Simulation summary

## Pm-3n V3Si(110) on F-43m ZnSe(110)
r²SCAN+rVV10 results
remark: this method failed a lab check: work of separation
interface separation energy: 2.51 J/m2

## La4In2O [I4/mmm]
r²SCAN results
compression modulus: 56 GPa

## K2PtF4 [P4/mmm, tetragonal]
r²SCAN results
remark: doubtful
calculated bandgap: 2.0 eV

## ScGaSb2Te6 [R3m]
optB86b-vdW results
remark: doubtful: it includes the strain energy of another functional's geometry
ΔH_f: -0.4 eV per atom

## BaSrMo2O8 [Pm, monoclinic]
HSE results
lowest Γ-point phonon frequency excluding acoustic modes (imaginary reported as negative): 39.67 cm⁻¹

## Sr6SiGeO2 [Imm2, orthorhombic], under 2 GPa
PET-OMAD-S (machine-learned potential) results
lowest Γ-point phonon frequency excluding acoustic modes (imaginary reported as negative): 14.63 cm⁻¹

## ThTl3 [Pm-3m, cubic]
r²SCAN results
density of states at the Fermi energy including spin-orbit interaction: 0.71 per eV per atom

## Sc6Si2Se3S [C2/m]
r²SCAN results
unscreened plasma frequency: 3.72 eV
√⟨v_F²⟩: 5.65 ×10⁵ m/s
product of electrical resistivity ρ and carrier mean free path λ: 21.0 ×10⁻¹⁶ Ω m²
minimum plasma frequency: 3.22 eV
maximum Drude plasma frequency: 3.96 eV
resistivity–mean free path product along the best axis: 18.3 ×10⁻¹⁶ Ω m²

## Hf6RuAl2 [P-62m, hexagonal]
r²SCAN results
shear modulus: 62.7 GPa
elastic modulus: 161 GPa
transverse contraction ratio: 0.28
theoretical density: 11.4 g/cm³
K: 125 GPa
universal anisotropy: 0.16

## Fe3ZnSb12 [R-3, rhombohedral]
r²SCAN results
N(E_F): 0.36 per eV per atom

## K2LiMoCl6 [R-3m, rhombohedral]
r²SCAN+U+rVV10 results
m_e* (DOS): 2.3 m₀
conduction-band effective DOS at 300 K: 8.7e+19 cm⁻³
energy of the next same-spin conduction band above the lowest conduction band: 0.12 eV
effective mass of holes: 3.9 m₀
m_dh*: 4.1 m₀
N_V (300 K): 2.1e+20 cm⁻³

## La3Ni4Cu2 [C2/m, monoclinic]
r²SCAN results
unscreened Drude plasma energy: 3.12 eV
smallest principal value of unscreened ħω_p: 2.87 eV
ħω of the lowest plasmon: 11.61 eV
−Re(ε)/Im(ε) at a wavelength of 633 nm: 0.08
total solar absorptance of an opaque surface: 41 %
VLT (10 nm film): 20 %

## TaSe3 [P21/m, monoclinic]
HSE06 + SOC results
σ/τ (undoped, 300 K): 4.5 ×10¹⁸ per Ω m s
σ/τ (undoped, 600 K): 8.5 ×10¹⁸ per Ω m s
σ/τ (undoped, 900 K): 12 ×10¹⁸ per Ω m s

## SrHfO3 [R-3, rhombohedral]
r²SCAN results
shear modulus: 54.3 GPa
elastic modulus: 143 GPa
transverse contraction ratio: 0.31
theoretical density: 7.05 g/cm³
K: 123 GPa
universal anisotropy: 0.70
expt.: SrHfO3 (orthorhombic perovskite, Pnma): shear modulus 87.9 GPa (ceramic, 298 K, 91% dense, ultrasonic pulse-echo), Young's modulus 220 GPa (ceramic, 298 K, 91% dense, ultrasonic pulse-echo); SrHfO3 (perovskite): density 7.74 g/cm³ (from unit-cell volume)

## MnFe2Sn3 [Cmmm, orthorhombic], H interstitial
r²SCAN results
binding energy for single-H insertion: -0.11 eV
relaxation volume of one H interstitial: 0.9 Å³
change in the cell's net magnetic moment due to a single hydrogen interstitial: 0.06 μB
decrease in total magnetic moment on adding one H atom: -0.06 μB

## LaVNiP2 [I-4m2, tetragonal], Sr substituting for La, on 1 of 5 sublattice sites
PBEsol+DMFT results
maximum long-time d-shell magnetic moment in the paramagnetic phase: 0.789 μB
largest instantaneous d-shell moment m_inst: 2.003 μB